| formula | space group | method | remark | magnetic moment per formula unit [μB] |
|---|---|---|---|---|
| PbMn₂I₆ | C2/m | rVV10 | other calculations of this phase find no net moment | 10.00 |
| rhombohedral BiFeO3 | R3c | r²SCAN+U+rVV10 | - | 0.00 |
| Sc₄TiN₅ | I4/mmm | r2SCAN | - | 0.00 |
| NiSn₂ | Fm3̄m | r2SCAN | - | 0.00 |
| LiSrCuCl3F3 | P1 | HISS | not the ground state | 2.00 |
| YMn₂Co | R3̄m | r2SCAN | the magnetic order is undecided | 0.00 |
| Cs₂SrTa₂O₇ | Cmmm | r²SCAN+rVV10 | - | 0.00 |
| L10 MnPd | - | r2SCAN | - | 0.00 |
| Mn3Sn2S2 | R-3m | WC | - | 5.00 |
| SrBiF6 | C222 | r2SCAN | - | 0.00 |
| Ga2O(CN2)2 | P42/mnm | r²SCAN+rVV10 | - | 0.00 |
| BaLaCuRuO₆ | I4̄ | r²SCAN+U | - | 0.00 |
| MgMnAu2 | Fm-3m | PBEsol | - | 4.04 |
| EuB₂C₂ | P4₂/mmc | PBE+U | another spin order may be lower | 6.92 |
| Cu₂SiO₄ | I4̄2m | PBEsol | not the ground state | 0.00 |
| TlCu₂F₄ | C2/c | r2SCAN | - | 1.00 |
| CoPtNiAl₃ | Amm2 | PBEsol | another spin order may be lower | 0.7 |
| LiGaSe2 | I-42d | HSE06 | - | 0.00 |
| ZnMnFeO₄ | C2/c | r²SCAN+U | the magnetic order is undecided | 1.00 |
| Ti₂VC₃ | Immm | r2SCAN | - | 0.00 |
| Sr₂AuCoSi₂ | P4̄m2 | PBEsol | not the ground state | 0.97 |
| MgFe₂Ti₂Sn(PO₄)₆ | R3 | r²SCAN+U | - | 0.00 |
| CaSc₂B₆ | P6/mmm | r2SCAN | - | 0.00 |
| CdGa₂Ge₂Te₂Br₂ | R3̄m | r²SCAN+D4 | - | 0.00 |
| VMoAs₂ | Pmc2₁ | r2SCAN | - | 0.00 |
| lithium ruthenate | Immm | OFR2 | another spin order may be lower | 1.77 |
| KNiMnS₃ | P2₁/m | r2SCAN | - | 0.00 |
| Ta₂Mn₃Si | R3̄m | HSE06 | another spin order may be lower | 8.18 |
| Li₂Ni₃SbO₈ | R3̄m | r2SCAN | another spin order may be lower | 3.00 |
| Li₂PS₃ | P3̄1m | r2SCAN | - | 0.00 |
| Ti₂V₁₁Al₃ | Pm3̄m | r2SCAN | - | 0.00 |
| Heusler Co₂MnGa | - | r²SCAN+SOC | - | 4.35 |